First-principles data

1. HfZr3SiO10 (R3m): r2SCAN volume of the conventional unit cell (hexagonal axes, Z = 3) 464.5 Å³
2. Ti4SSeTe6 (Pm): rev-vdW-DF2 volume of the unit cell (12 atoms) 306.7 Å³
3. In2GaAlSe6 (Cm): PBEsol cell volume V (20 atoms) 480.7 Å³
4. CsCuTe (Pnma): r2SCAN unit cell volume (12 atoms) 509.3 Å³, volume per atom 42.44 Å³
5. Zn4O3S (I-42m): PBEsol unit cell volume (16 atoms) 213.1 Å³, volume per atom 13.32 Å³
6. chalcopyrite BeSiAs2: MACE-MPA-0 (machine-learned potential) volume of the unit cell 310.1 Å³, number of atoms in the cell 16
7. TaO2 (P-3m1): r²SCAN+D3(BJ) unit cell volume 37.37 Å³, number of atoms in the cell 3
8. CoAl5 (P4/mmm): MACE-MPA-0 (machine-learned potential) volume of the conventional unit cell (6 atoms) 88.47 Å³
9. W2B2C (Imm2): PET-MAD-S 1.6 (machine-learned potential) conventional cell volume 95.33 Å³, number of atoms in the cell 10
10. ScGa2RhO6 (P-1): r2SCAN unit cell volume 227.6 Å³, number of formula units Z 2, volume per atom 11.38 Å³
11. Rh2PtAl4 (R-3m): r2SCAN volume of the conventional unit cell (hexagonal axes, Z = 3) 310.5 Å³, volume per atom 14.78 Å³
12. CoNi2B (Pnma): r2SCAN conventional cell volume 147.8 Å³, number of formula units Z 4, volume per atom 9.240 Å³
13. Cd5MgS4Se2 (Pmm2): r2SCAN unit-cell volume 312.4 Å³, number of atoms in the cell 12
14. PtAuSb2 (P-3m1): r2SCAN conventional cell volume (4 atoms) 89.84 Å³
15. LiScNiSi (F-43m): mBEEF unit cell volume 209.2 Å³, number of atoms in the cell 16
16. tetradymite-type Sb2Te2Se: SCAN volume of the unit cell (hexagonal axes) 472.8 Å³, number of atoms in the cell 15, volume per atom 31.52 Å³
17. Cu2CaSiTe4 (Fmm2): PET-OMat-S (machine-learned potential) cell volume V 962.2 Å³, number of atoms in the cell 32, volume per atom 30.07 Å³
18. SnSi11 (P-4m2): PBEsol unit cell volume 253.0 Å³, number of atoms in the cell 12, volume per atom 21.09 Å³
19. KInSe (Cmcm): PBEsol volume of the conventional unit cell (Z = 4) 334.0 Å³, volume per atom 27.83 Å³
20. HfZrMoAu (F-43m): r²SCAN+rVV10 unit cell volume (Z = 4) 297.6 Å³, volume per atom 18.60 Å³
21. LiAlH4 (P2_12_12): r2SCAN unit cell volume (12 atoms) 99.60 Å³
22. BaMg(CO3)2 (R-3c): r2SCAN unit cell volume (hexagonal axes) 732.0 Å³, number of formula units Z 6
23. As4S3Se3 (Cm): PET-MAD-S 1.6+D3(BJ) (machine-learned potential) unit cell volume (20 atoms) 465.1 Å³
24. C10H8BrNO3 (P2_1): r²SCAN+rVV10 unit cell volume 472.0 Å³, number of formula units Z 2